DFT (PBE) predicts that Sb2O3 in P-3m1 has a mass per unit volume of 3.82 g/cc, an E_hull (compound itself excluded from the hull) of 18 meV atom⁻¹ and a cohesive energy per atom of 4.22 eV atom⁻¹. When Sb2O3 (phase not stated) is measured, the cohesive energy is 4.14 eV per atom (heats of formation). When Sb2O3 (valentinite, Pccn) is measured, the density is 5.67 g/cm³ (listed as specific gravity). DFT (r2SCAN) predicts that Na4Cu2OTe2 in I4/mmm has a mass per unit volume of 2.63 g/cc, an E_hull (compound itself excluded from the hull) of 371 meV atom⁻¹ and a cohesive energy per atom of 2.78 eV atom⁻¹. r2SCAN+rVV10 gives V2O5 in Cmcm a mass per unit volume of 3.35 g/cc, an E_hull (compound itself excluded from the hull) of 51 meV atom⁻¹ and a cohesive energy per atom of 5.89 eV atom⁻¹. In experiments on V2O5 (Pmmn), the density is 3.357 g/cm³. In experiments on V2O5 (orthorhombic, Pmmn), the cohesive energy is 3802 kJ/mol, or 5.629 eV per atom (atomization energy at 0 K). r2SCAN+U gives Mn5Fe2O8 in I-4m2 a mass per unit volume of 4.24 g/cc.